At the r²SCAN+rVV10 level, α-SrHfSe<sub>3</sub> shows a unit cell volume of 509.0 Å³ and a number of atoms in the cell of 20. At the r²SCAN+rVV10 level, BaMgRh2H4 (P4/mmm) shows a unit cell volume of 94.16 Å³ and a number of formula units Z of 1. According to r²SCAN, Ca<sub>5</sub>Ga<sub>6</sub>O<sub>14</sub> (Cc) has a unit cell volume (100 atoms) of 1258 Å³. According to r²SCAN, Co<sub>4</sub>Ga<sub>3</sub>Sn (R-3m) has a unit cell volume (hexagonal axes) of 302.2 Å³ and a number of atoms in the cell of 24. According to MACE-MPA-0 (machine-learned potential), Sn3Se2 (P21/m) (remark: doubtful: it relaxed to a cell whose proportions differ from the given one's by over 8%) has a unit cell volume (10 atoms) of 300.8 Å³ and a volume per atom of 30.08 Å³. At the HSE06+D3(BJ) level, HfTi2S6 (P-31m) shows a unit cell volume of 171.3 Å³, a number of atoms in the cell of 9 and a volume per atom of 19.04 Å³. At the WC level, TaWGe<sub>2</sub>Si<sub>2</sub> (Cmmm) shows a unit cell volume of 176.8 Å³ and a number of formula units Z of 2. At the r²SCAN level, Ag3SI (R3) shows a unit cell volume (hexagonal axes, 15 atoms) of 354.4 Å³. At the r²SCAN+rVV10 level, PdTe<sub>3</sub> (R-3m) shows a unit cell volume (hexagonal axes) of 621.4 Å³, a number of atoms in the cell of 24 and a volume per atom of 25.89 Å³. At the r²SCAN+D3(BJ)-ATM level, ScPtCuAl (F-43m) shows a unit cell volume of 243.4 Å³ and a number of atoms in the cell of 16. According to SevenNet-0 (machine-learned potential), BaGe2 (P-3m1) has a unit cell volume of 86.62 Å³ and a number of formula units Z of 1. At the r²SCANh level, Sr<sub>2</sub>TiO<sub>4</sub> (P2<sub>1</sub>/c) shows a unit cell volume of 431.2 Å³ and a number of atoms in the cell of 28. At the r²SCAN level, MoRuP (Pnma) shows a unit cell volume of 161.9 Å³ and a number of atoms in the cell of 12. According to GGA-PBEsol, Ta3NbFe4Co4Ga4 (P-43m) has a unit cell volume of 201.2 Å³, a number of formula units Z of 1 and a volume per atom of 12.58 Å³. According to r²SCAN+rVV10, RhTeI (Pmmn) has a unit cell volume of 171.0 Å³ and a number of atoms in the cell of 6. According to HSE, ScZr<sub>2</sub>As (Cmcm) has a unit cell volume of 334.1 Å³ and a number of formula units Z of 4. At the MACE-MPA-0 (machine-learned potential) level, AlIn<sub>3</sub>Ge<sub>4</sub>O<sub>14</sub> (R-3m) shows a unit cell volume (hexagonal axes) of 696.5 Å³, a number of atoms in the cell of 66 and a volume per atom of 10.55 Å³. According to MACE-MPA-0 (machine-learned potential), CoSn<sub>2</sub> (Fm-3m) has a unit cell volume (Z = 4) of 235.0 Å³ and a volume per atom of 19.58 Å³. At the r²SCAN level, LaPdScS<sub>3</sub> (P2<sub>1</sub>/m) shows a unit cell volume (Z = 2) of 243.2 Å³ and a volume per atom of 20.27 Å³. According to GGA-PBEsol, Mg<sub>2</sub>LaNbO<sub>6</sub> (R3) has a unit cell volume (hexagonal axes) of 357.0 Å³, a number of formula units Z of 3 and a volume per atom of 11.90 Å³. At the r²SCAN level, ZrNbSi<sub>2</sub> (Pmc2<sub>1</sub>) shows a unit cell volume of 263.2 Å³ and a number of atoms in the cell of 16. At the GGA-PBEsol level, HfNb3Pt4Si4 (Pm) shows a unit cell volume (Z = 1) of 182.3 Å³. At the r²SCAN level, Pd9In2Te (P4/mmm) shows a unit cell volume of 194.2 Å³ and a number of formula units Z of 1. According to r²SCAN, Mn<sub>2</sub>Fe<sub>4</sub>CoNi (P4mm) has a unit cell volume of 96.51 Å³ and a number of atoms in the cell of 8.